crystal	space group	case	theory	remark	formation energy with the Fermi level at midgap [eV]
BaTeS3	Pnma	Ba on Te's site, in the growth that favours it most	r2SCAN+rVV10 with HSE06 band edges	further charges may be stable	2.53
InBr3	R-3	aluminum on the indium site (AlIn), under the most favorable growth conditions for the defect	r2SCAN+rVV10 with HSE06 band edges	further charges may be stable	0.07
Y4BaSi5O17	P2_1/m	aluminum on the silicon site (AlSi), Wyck. 2e, frac. coords 0.06 0.25 0.78, defect's lowest-energy growth limit	r2SCAN with HSE06 band edges	further charges may be stable	-0.30
double perovskite WZnSr2O6	P2_1/c	lithium on the strontium site (LiSr), under the most favorable growth conditions for the defect	r2SCAN with HSE06 band edges	The perfect crystal gains by a distortion that a defect or a carrier set off in another calculation, so it is probably unstable at 0 K, and these numbers are for the undistorted form	1.13
Al2CuAgSe4	I-42m	gadolinium on the silver site (GdAg), under the most favorable growth conditions for the defect	r2SCAN with HSE06 band edges	-	2.22
SiC	P3m1	hydrogen interstitial defect (H_i), under the most favorable growth conditions for the defect	r2SCAN with HSE06 band edges	-	2.62
MgTe	F-43m	antimony on the tellurium site (SbTe), under the most favorable growth conditions for the defect	r2SCAN+rVV10 with HSE06 band edges	-	0.87
Ba3Si4P6	P2_1/m	sulfur on the phosphorus site (SP), Wyckoff position 4f (0.29, 0.0, 0.18), growth conditions most favorable for the defect	r2SCAN with HSE06 band edges	-	0.69
MgHgSe2	P3m1	F on Se's site, site 1b at 1/3 2/3 0.11, in the growth that favours it most	r2SCAN+rVV10 with HSE06 band edges	further charges may be stable	1.37
Y6TeO12	R-3	fluorine on the oxygen site (FO), 18f position, fractional coordinates 0.03, 0.22, 0.4, synthesis conditions most favouring the defect	r2SCAN with HSE06 band edges	-	0.11
InGaN2	I-42d	N on In's site, in equilibrium with the phases into which the crystal would decompose	r2SCAN with HSE06 band edges	-	6.20
2H β-GaSe	-	bromine on the selenium site (BrSe), under the most favorable growth conditions for the defect	r2SCAN+rVV10 with HSE06 band edges	-	1.07
2H-MoSe2	-	oxygen on the selenium site (OSe), under the most favorable growth conditions for the defect	r2SCAN+rVV10 with HSE06 band edges	-	0.61
ScAsS3	Pnma	vacant arsenic site (VAs), under the most favorable growth conditions for the defect	r2SCAN+rVV10 with HSE06 band edges	-	1.18
ZnMgSe2	Pna2_1	magnesium-on-zinc antisite (MgZn), under the most favorable growth conditions for the defect	r2SCAN+rVV10 with HSE06 band edges	-	0.01
Sr3ZnPtO6	R-3c	Pt vacancy, in the growth that favours it most	r2SCAN with HSE06 band edges	further charges may be stable	0.56
molybdenite (MoS2)	P6_3/mmc	hafnium on the molybdenum site (HfMo), under the most favorable growth conditions for the defect	r2SCAN+rVV10 with HSE06 band edges	-	1.28
BiMgSr2Sb	Cmc2_1	vacant antimony site (VSb), under the most favorable growth conditions for the defect	r2SCAN+rVV10 with HSE06 band edges	-	1.45
SnMgAg2S4	P-42m	hydrogen interstitial defect (H_i), under the most favorable growth conditions for the defect	r2SCAN with HSE06 band edges	further charges may be stable	1.10
HfGe2O6	C2/c	hydrogen interstitial defect (H_i), under the most favorable growth conditions for the defect	r2SCAN with HSE06 band edges	-	0.29
ZnMg2O3	P-3m1	vacant magnesium site (VMg), under the most favorable growth conditions for the defect	r2SCAN with HSE06 band edges	-	1.05
Rh2O3	Pbcn	holmium on the rhodium site (HoRh), under the most favorable growth conditions for the defect	r2SCAN with HSE06 band edges	-	1.30
orthorhombic AgAlO2	-	terbium replacing silver, host decomposition products as atomic reservoirs	r2SCAN with HSE06 band edges	further charges may be stable	1.69
hexagonal WSi2	P6_222	carbon on the silicon site (CSi), under the most favorable growth conditions for the defect	r2SCAN with HSE06 band edges	-	4.05
stannite-type GaZn2CuSe4	-	zinc-on-gallium antisite (ZnGa), under the most favorable growth conditions for the defect	r2SCAN with HSE06 band edges	-	0.07
CaO2	C2/c	F on O's site, in equilibrium with the phases into which the crystal would decompose	r2SCAN with HSE06 band edges	-	0.65
Cu2O3	Fdd2	copper self-interstitial (Cu_i), assuming phase equilibrium with the bulk decomposition products	r2SCAN with HSE06 band edges	further charges may be stable	0.21
BaS2	C2/c	interstitial H, in the growth that favours it most	r2SCAN+rVV10 with HSE06 band edges	-	1.82
V2Bi4O11	P-1	fluorine on the oxygen site (F_O), 2i site, fractional coordinates 0.02, 0.76, 0.49, growth regime where this defect forms most readily	r2SCAN with HSE06 band edges	further charges may be stable	-0.27
AlInN2	I-42d	aluminum-on-indium antisite (AlIn), assuming phase equilibrium with the bulk decomposition products	r2SCAN with HSE06 band edges	-	0.35
CdMgSe2	R3m	indium on the cadmium site (InCd), under the most favorable growth conditions for the defect	r2SCAN+rVV10 with HSE06 band edges	further charges may be stable	-0.27
SmRbO2	R-3m	samarium self-interstitial (Sm_i), under the most favorable growth conditions for the defect	r2SCAN with HSE06 band edges	further charges may be stable	3.52